Q: What does HSE06 give for rhombohedral ordered Sn$_{2.5}$Si$_{0.5}$C in R3m?
A: The unit cell volume (hexagonal axes, 24 atoms) is 528.9 Å³.

Q: What does r2SCAN give for orthorhombic Ta$_4$Mn$_3$Fe in Pmmm?
A: The conventional cell volume is 113.2 Å³, the number of atoms in the cell is 8 and the volume per atom is 14.15 Å³.

Q: What does r2SCAN+rVV10 give for monoclinic GaVO$_2$(OH)$_2$ in C2/m?
A: The unit cell volume (16 atoms) is 142.4 Å³.

Task: estimate the HSE06 result for Ba4Ce3HfO12 in R-3c.
Answer: unit-cell volume (hexagonal axes) 1961 Å³ and number of formula units Z 6

Task: estimate the r2SCAN+rVV10 result for tetragonal Ba$_2$NiN$_2$ in I4/mmm.
Answer: volume of the conventional unit cell (Z = 2) 211.4 Å³

Task: estimate the r2SCAN result for cubic Ba$_2$LaRhO$_6$ in Fm$\bar{3}$m.
Answer: cell volume (40 atoms) 626.3 Å³ and volume per atom 15.66 Å³

Q: What does r2SCAN give for monoclinic Y$_4$AsPS$_2$ in P2/m?
A: The unit-cell volume (Z = 1) is 180.1 Å³.

Task: estimate the r2SCAN result for ordered Cd₀.₂Hg₀.₈Se₀.₂S₀.₂Te₀.₆ in Pm.
Answer: unit cell volume 646.9 Å³, number of atoms in the cell 20 and volume per atom 32.34 Å³

Task: estimate the r2SCAN+U+rVV10 result for rhombohedral Mn$_3$AlI$_7$ in R$\bar{3}$.
Answer: volume of the conventional unit cell (hexagonal axes) 2462 Å³ and number of formula units Z 6

Q: What does r2SCAN give for rhombohedral WMo$_3$Fe$_8$ in R3m?
A: The volume of the unit cell (hexagonal axes) is 465.8 Å³ and the number of formula units Z is 3.

Task: estimate the PBEsol result for orthorhombic AuBiNb$_2$O$_6$ in Pmm2.
Answer: unit cell volume (Z = 1) 129.7 Å³

Q: What does PBE give for β1-NiZn?
A: The cell volume V is 24.10 Å³ and the number of formula units Z is 1.

Q: What does LDA give for tetragonal bismuth copper selenium oxide in P4/nmm?
A: The unit-cell volume (8 atoms) is 131.2 Å³.

Q: What does SevenNet-0 (machine-learned potential) give for Ba3CaO4 in Pm-3m?
A: The volume of the unit cell (8 atoms) is 163.3 Å³.

Q: What does vdW-DF3-opt1 give for trigonal Sn$_3$S$_2$Se$_2$Te$_2$ in P3m1?
A: The unit cell volume is 237.1 Å³, the number of atoms in the cell is 9 and the volume per atom is 26.35 Å³.

Task: estimate the r2SCAN result for tetragonal K$_3$Ga$_8$Sn in I$\bar{4}$m2.
Answer: cell volume (24 atoms) 610.1 Å³ and volume per atom 25.42 Å³

Q: What does PBEsol give for monoclinic ordered InP$_{0.6}$As$_{0.4}$ in C2?
A: The cell volume (20 atoms) is 529.1 Å³.

Task: estimate the PET-MAD-S 1.6 (machine-learned potential) result for monoclinic In$_2$Ga$_2$P$_2$SbAs in Cm.
Answer: unit cell volume 819.7 Å³, number of formula units Z 4 and volume per atom 25.61 Å³

Task: estimate the r2SCAN result for MgSc3W6N12 in P312.
Answer: unit cell volume 236.1 Å³ and number of formula units Z 1

Task: estimate the PET-OMat-S (machine-learned potential) result for orthorhombic HfTaTi$_2$O$_8$ in Pmmm.
Answer: unit cell volume (12 atoms) 139.4 Å³

Q: What does PET-OMAD-S (machine-learned potential) give for trigonal Hf$_3$C$_2$N in P$\bar{3}$m1?
A: The conventional cell volume is 71.83 Å³, the number of atoms in the cell is 6 and the volume per atom is 11.97 Å³.

Task: estimate the r2SCAN+rVV10 result for PbHfF6 in Cmme.
Answer: volume of the unit cell (Z = 4) 438.7 Å³ and volume per atom 13.71 Å³

Task: estimate the r2SCAN result for tetragonal Ca$_2$PtAu$_3$Sn$_4$ in P$\bar{4}$m2.
Answer: cell volume 238.3 Å³, number of formula units Z 1 and volume per atom 23.83 Å³

Task: estimate the PET-MAD-S 1.6 (machine-learned potential) result for tetragonal YNbSn in P4/nmm.
Answer: cell volume V (Z = 2) 145.4 Å³